monoclinic Rb5KI6 (space group C2/m) | r2SCAN+rVV10 | energy above the convex hull 1 meV per atom | cohesive energy Ec 2.86 eV/atom | D_calc 3.56 g/cc | E_form (SOC) -1.693 eV/atom
tetragonal AlPS4 (space group P-42c), As on the S site (As_S) | DFT-HSE06 | (1+/0) level relative to the valence band maximum 1.00 eV | (1+/0) level's depth below the conduction band minimum 2.73 eV | (0/1-) level relative to the valence band maximum 2.16 eV | (0/1-) level's depth below the conduction band minimum 1.56 eV
rhombohedral YOF (space group R-3m), V_Y-mediated Ti_Y diffusion, q = -2 | DFT-r2SCAN (remark: In r2SCAN the search met a form with two or more host atoms on other elements' sites, 2.3 eV under the path's top; The lowest form's or the saddle's largest moves, in the smaller cell and then in HSE06, add up to over 0.8 Å, so HSE06's value is less sure) | energy barrier for migration within the (0 0 1) plane 3.37 eV | upper limit on E_mig for 3D diffusion 4.51 eV
cubic YPd4Au (space group F-43m) | DFT-r2SCAN | interband imaginary permittivity ε″ at 0.5 eV 65 | interband imaginary permittivity ε″ at 0.75 eV 33 | interband imaginary permittivity ε″ at 1 eV 30 | interband imaginary permittivity ε″ at 1.25 eV 39 | interband imaginary permittivity ε″ at 1.5 eV 26 | interband imaginary permittivity ε″ at 2 eV 22